DFT results

When Rb₂NbI₄Br₂ [C2/m, No. 12] is calculated with r²SCAN+rVV10, the calculated band gap is 0.54 eV.

We ran vdW-DF3-opt1 on an ordered W₀.₅Mo₀.₅Ge₂(110) slab [P4/mmm, No. 123] (slab thickness = 7.0 Å) and found that its calculated band gap is 0.00 eV.

When AgPdO(AsO₄) [C2/c, No. 15] is calculated with DFT (r2SCAN), the elastic constant (C11) is 150 GPa, the elastic constant (C12) is 86.0 GPa, the elastic constant (C13) is 72.0 GPa, the elastic constant (C22) is 225 GPa, the elastic constant (C23) is 85.7 GPa and the elastic constant (C33) is 159 GPa.

We ran DFT (r2SCAN) on Sc₃Mg₆Ag [P2₁/m, No. 11] and found that its magnetic moment is 0.09 μB per atom.